- Fe3Si [Fm-3m]: revPBE+D3 total spin moment per formula unit 4.82 μB
- Sc4Pd2In5 [P2/m]: r2SCAN total spin moment per formula unit 0.00 μB
- RbCoCrCl6 [Cm]: r2SCAN+U total spin moment per formula unit 6.00 μB
- LiCu$_{5}$Br$_{12}$ [C2/m, no. 12]: r2SCAN+rVV10 total spin moment per formula unit 0.00 μB
- Rb4Sr2ZrNbO7N [Pc]: r2SCAN+rVV10 total spin moment per formula unit 0.00 μB
- YCo$_{5}$ [P6/mmm, no. 191]: r2SCAN total spin moment per formula unit 7.95 μB
- Ba$_{2}$PtIrN$_{2}$ [P4/mmm, no. 123]: PBEsol total spin moment per formula unit 0.00 μB
- NiMnTe3 [R-3m]: r2SCAN+rVV10 (remark: the magnetic order is undecided) total spin moment per formula unit 3.45 μB
- GeTeS4 [P1]: r2SCAN+rVV10 total spin moment per formula unit 0.00 μB
- rock-salt ScP [Fm-3m]: r2SCAN+rVV10 total spin moment per formula unit 0.00 μB
- RaCr$_{2}$VO$_{6}$ [Cmcm, no. 63]: r2SCAN+U total spin moment per formula unit 0.00 μB
- TiNF [P4/nmm, no. 129]: r2SCAN+rVV10 total spin moment per formula unit 0.00 μB